Calculated properties

## Bi3SbS2Te4 [Cm]
LDA results
unit cell volume (20 atoms): 584.8 Å³

## In2ScAlN4 [No. 12]
PBEsol results
unit cell volume: 178.9 Å³
number of formula units Z: 2

## NiZr3Hf3Sb2 [No. 189]
r2SCAN results
unit cell volume (9 atoms): 188.4 Å³

## Cr2NiO7 [No. 14]
r²SCAN+U results
unit cell volume (Z = 4): 650.0 Å³

## Zr2PbCaO6 [No. 44]
r2SCAN results
unit cell volume: 272.3 Å³
number of formula units Z: 2

## α-Si3N4
GFN1-xTB (tight binding) results
unit cell volume (Z = 4): 320.1 Å³

## K6HgCl8 [Fm-3m]
r²SCAN+rVV10 results
unit cell volume (60 atoms): 1888 Å³

## SnAu3Ag [No. 198]
r2SCAN results
unit cell volume (20 atoms): 387.0 Å³

## PtTa5 [No. 12]
PBEsol results
unit cell volume (12 atoms): 205.8 Å³

## PtLa [No. 63]
PET-OMat-S (machine-learned potential) results
unit cell volume (8 atoms): 204.1 Å³
volume per atom: 25.51 Å³

## BaSrZr2O6 [Cmcm]
r2SCAN results
unit cell volume: 576.0 Å³
number of atoms in the cell: 40

## Sn2YKO6 [No. 123]
PBE results
unit cell volume (10 atoms): 138.4 Å³

## Zr2SiGeO8 [I-4m2]
r²SCAN+D3(BJ)-ATM results
unit cell volume: 271.6 Å³
number of formula units Z: 2
volume per atom: 11.32 Å³

## NO2Cu2F5 [No. 15]
r²SCAN+rVV10 results
unit cell volume: 454.4 Å³
number of formula units Z: 4

## Nb3Mo3Al2 [R32]
PBEsol results
unit cell volume (hexagonal axes): 381.6 Å³
number of formula units Z: 3

## Ga2CuRh4Cr [No. 123]
r²SCAN+rVV10 results
unit cell volume (Z = 1): 105.1 Å³